Calculated properties

| formula | space group | case | theory | remark | result |
|---|---|---|---|---|---|
| RbFeU2S4 | Cmcm, no. 63 | - | HSE06 | - | theoretical band gap Eg 0.2 eV |
| Y3NbO7 | Cmcm, no. 63 | - | B3LYP | - | lowest zone-center optical phonon frequency (negative if imaginary) -104.5 cm-1 |
| Ta2SiTe4 | P-1, no. 2 | temperature: 300 | Boltzmann equation in r²SCAN+rVV10 | - | isotropically averaged lattice contribution to the thermal conductivity at 300 K (vdW-corrected r2SCAN) 13.1 W m-1 K-1; lattice contribution to the thermal conductivity along the least conducting axis at 300 K, calculated by solving the BTE with the r²SCAN functional 1.71 W m-1 K-1; κph anisotropy ratio (max/min, 300 K, r2SCAN-BTE) 11.27; average phonon linewidth-to-frequency ratio at 300 K from the Boltzmann transport equation with r2SCAN 0.50 %; fractional contribution of intermode tunnelling to κph at T = 300 K from the phonon Boltzmann equation in r2SCAN 0.71 % |
| HfZr2S6 | - | two-dimensional crystal | HSE06 | - | E_vac − E_CBM 5.0 eV |
| SrGeN2 | I-42d | - | r²SCAN | signs depend on the cell's orientation | second-order nonlinear coefficient d14 11.1 pm/V |
| YNiP | P63/mmc, no. 194 | - | PET-OMat-S (machine-learned potential) | - | atomic volume 17 Å³ per atom |
| Zr2Al3 | P4/m, no. 83 | (110) surface, thickness t = 9.4 Å | PBEsol | - | surface formation energy 2.3 J m⁻² |
| ZnBe2S3 | I4/mmm | - | r²SCAN+rVV10 | - | atomic volume 17 Å³ per atom |
| Rb2TcF6 | P-3m1, no. 164 | - | r²SCAN | - | bulk modulus B 30 GPa |
| Cd3PCl3 | Pm | - | PET-OMat-S (machine-learned potential) | - | Voigt–Reuss–Hill shear modulus 7.15 GPa; aggregate Young's modulus Y (VRH) 18.97 GPa; νH 0.326; polycrystalline longitudinal elastic wave velocity vl 2.820 km s⁻¹; transverse acoustic velocity vT in polycrystalline form 1.434 km s⁻¹; elastic-constant Debye temperature TD 150.2 K |
| CuTi16S32 | R3m | - | r²SCAN | - | ⟨V_Bader⟩(Cu) 13.2 Å³; ⟨V_Bader⟩(Ti) 8.8 Å³; ⟨V_Bader⟩(S) 25.0 Å³ |
| MgHgGe2P4 | I-4, no. 82 | - | LDA | doubtful: it includes the strain energy of another functional's geometry | formation energy from the elements -0.2 eV per atom |